First-principles data

vdW-DF-C09 run on MgTaIr₂ (Pmmm) finished: conventional cell volume = 61.40 Å³, number of atoms in the cell = 4